Calculations on the Hᵢ defect in monoclinic ordered ZrSe₀.₅S₁.₅ (C2/m) with r2SCAN+rVV10 with HSE06 band edges (remark: further charges may be stable) yield a transition level (1+/1-) above Ev of 1.26 eV and a transition level (1+/1-) below Ec of 0.08 eV. With r²SCAN, we obtain for tetragonal ZnRuNiMn (P4mm) an elastic shear modulus of 82.8 GPa, a Young's modulus of elasticity of 215 GPa, a lateral contraction ratio ν of 0.30, a density of 9.22 g/cm³, an incompressibility K of 176 GPa and an A^U of 1.5. Calculations on monoclinic YBa₂Te₃ (C2/m) with r2SCAN+rVV10 yield a Ba 5p orbital occupancy per atom of 6.0, a mean energy of the filled barium 5p states measured from the Fermi level of -14.70 eV, an Y 4d orbital occupancy per atom of 2.0, a Te 5s orbital occupancy per atom of 1.8, a mean energy of the filled tellurium 5s states measured from the Fermi level of -11.99 eV and a Te 5p orbital occupancy per atom of 5.1. With PBEsol, we obtain for the (110) surface of monoclinic Zr₆C₃O₂ (C2/m) (4.7 Å thick film) a density of states within about 0.2 eV of the Fermi energy of 0.774 states/eV per atom. Calculations on TlDyTe4 (P4/nbm) with r²SCAN yield a volume of 33.7 Å³ per atom. With r²SCAN, we obtain for trigonal SnTaSSe₃ (P3m1) a density of states within about 0.4 eV of the Fermi energy of 0.315 states/eV per atom. With r2SCAN and HSE06, we obtain for tetragonal NbTaScO₆ (P4₂nm) a low-frequency dielectric constant of 55.6. With r2SCAN+rVV10 with HSE06 band edges, we obtain for Ca₄As₂O(001) with a NbRuSb(100) overlayer a valence band lineup (NbRuSb measured from Ca₄As₂O) of 1.03 eV and a conduction band lineup (NbRuSb measured from Ca₄As₂O) of 0.16 eV. With r2SCAN+rVV10, we obtain for orthorhombic CuTlTeSe₃ (Cmcm) a ΔHf of -0.18 eV per atom. Calculations on monoclinic Au₂MgGe (P2₁/m) with r²SCAN yield a ρλ figure of merit along the worst transport axis of 17.1 ×10⁻¹⁶ Ω m². Calculations on BaAg2O2 (I41/amd) with a model fitted to full electron-phonon transport (PBEsol, on bands fitted to HSE06's, with spin-orbit coupling) yield a maximum p-type power factor (direction-averaged, from a model fitted to full matrix elements) of 2.3 μW/(cm K²). With r²SCAN, we obtain for MnFeGa (I4mm) a principal EFG component Vzz at the Mn site of -0.14 ×10²¹ V/m², a ηQ(Mn) of 0.00, an abs(CQ) for Mn of 1.15 MHz, a frequency of the uppermost Mn NQR line of 0.346 MHz, a principal EFG component Vzz at the Fe site of 2.21 ×10²¹ V/m² and a ηQ(Fe) of 0.00. With r2SCAN+U, we obtain for triclinic FeGeO₆H₆ (P1) a magnetization M of 0.00 μB/atom. With r²SCAN, we obtain for rhombohedral Pt₃MgCa₂ (R-3m) a DOS at EF of 0.35 per eV per atom. With r²SCAN, we obtain for hexagonal GaCa₃Na₃P₄ (P6₃mc) a centroid of the Na-projected phonon DOS of 161 cm-1, a centroid of the Ca-projected phonon DOS of 164 cm-1, a centroid of the Ga-projected phonon DOS of 171 cm-1 and a centroid of the P-projected phonon DOS of 223 cm-1. Calculations on monoclinic C₄H₇N₃O₂S (P2/c) with r2SCAN+rVV10 yield an electron mass parallel to the b-axis of 6.0 m_e, an electron mass 9° off the [101] direction of 14 m_e and a conduction-band effective mass at 23° from the a axis of 15 m_e.